We ran r2SCAN+rVV10 on Na13Ta3W2Se20 (Cc) and found that its formation enthalpy is -1.00 eV/atom.

We ran r²SCAN on V2Au4C (vanadium gold carbide) (P-3m1) (without spin polarization) and found that its formation enthalpy is -0.27 eV/atom.

We ran r2SCAN+U on CoSb3P6O24 (P1) and found that its formation enthalpy is -2.10 eV/atom.

When GaCuGeP3 (P2) is calculated with r2SCAN+rVV10, the formation enthalpy is -0.23 eV/atom.

We ran HSE06 on intermetallic ScZr2Zn6 (P6/mmm) (remark: doubtful: it includes the strain energy of another functional's geometry) and found that its formation enthalpy is -0.32 eV/atom.

When ZrTaSi2 (zirconium tantalum silicide) (P2_1/m) is calculated with MS-PBEl, the formation enthalpy is -0.60 eV/atom.

We ran r2SCAN+rVV10 on Sc4RuCu2Zn (R-3m) and found that its formation enthalpy is -0.42 eV/atom.

We ran r²SCAN on Sr2Pt3ZnGe4 (strontium platinum zinc germanide) (P-4m2) and found that its formation enthalpy is -0.76 eV/atom.

We ran r²SCAN on Sr2LuIrO6 (strontium lutetium iridium oxide) (P2_1/c) and found that its formation enthalpy is -2.62 eV/atom.

When Sr2RhN2 (strontium rhodium nitride) (I4/mmm) is calculated with r²SCAN, the formation enthalpy is -0.60 eV/atom.

When CuZnTe2 (copper zinc telluride) (I-42d) is calculated with r2SCAN+rVV10, the formation enthalpy is -0.25 eV/atom.

When Y2ZrP3 (yttrium zirconium phosphide) (P-3m1) is calculated with MACE-MPA-0 (machine-learned potential), the formation enthalpy is -1.55 eV/atom.

We ran r2SCAN+rVV10 on PdSe2 (R-3m) and found that its formation enthalpy is -0.30 eV/atom.

When Ta2Ni9Ge (P4/mmm) is calculated with r²SCAN, the formation enthalpy is -0.26 eV/atom.

When intermetallic CoNi6Al (Fm-3m) is calculated with r²SCAN, the formation enthalpy is -0.20 eV/atom.

When Ti3Nb3Si2 (titanium niobium silicide) (P2_1/m) (2/2 SL) is calculated with r²SCAN, the formation enthalpy is -0.36 eV/atom.